1. tetragonal Mg5Au4Ga4 in No. 87: r²SCAN energy above hull 78 meV/atom, cohesive energy 2.94 eV/atom, states at Fermi level 0.32 per eV per atom, unenhanced Sommerfeld coefficient 9.8 mJ/(mol K²), density 8.17 g/cm³, formation energy with spin-orbit coupling -0.371 eV/atom
2. La8SiSe4S3 in R-3m: r2SCAN+rVV10 energy above hull 6 meV/atom, cohesive energy 5.86 eV/atom, states at Fermi level 0.47 per eV per atom, unenhanced Sommerfeld coefficient 17.8 mJ/(mol K²), density 5.88 g/cm³